Calculated properties

Fe₃Ge [Pm3̄m, cubic], (1 1 1) facet
functional: RPBE
adsorption energy of H by RPBE: -0.72 eV
adsorption energy of OH by RPBE: -0.33 eV
adsorption energy of H less that of OH by RPBE: -0.40 eV

Fe2MnAl [I4/mmm], (112) surface
functional: RPBE
adsorption energy of H by RPBE: -0.63 eV
adsorption energy of CH3 by RPBE: 0.63 eV
adsorption energy of H less that of CH3 by RPBE: -1.25 eV

B2 GdZn, (1 1 0) facet
functional: RPBE
adsorption energy of H by RPBE: -0.48 eV
adsorption energy of OH by RPBE: -1.84 eV
adsorption energy of H less that of OH by RPBE: 1.36 eV

Ti₄Al₂C₃ [P3̄m1, trigonal], (0001) facet
functional: RPBE
adsorption energy of H by RPBE: 0.18 eV

Heusler Co₂MnGa, (1 1 0) facet, slab: large
functional: RPBE
adsorption energy of H by RPBE: -0.78 eV
adsorption energy of S by RPBE: -2.371 eV
adsorption energy of H less that of S by RPBE: 1.59 eV

Ba₂PdZn [R3m, rhombohedral], (0001) facet
functional: RPBE
adsorption energy of H by RPBE: -0.36 eV
adsorption energy of OH by RPBE: -1.78 eV
adsorption energy of H less that of OH by RPBE: 1.42 eV

SrAg8Al4 [I4/mmm], (100) surface
functional: RPBE
adsorption energy of H by RPBE: -0.05 eV

PtAg7 [Fm-3m], (111) surface
functional: RPBE
adsorption energy of H by RPBE: -0.29 eV

Fe2Co2NiAl5 [R-3m], (11-20) surface, slab: large
functional: RPBE
adsorption energy of H by RPBE: -0.61 eV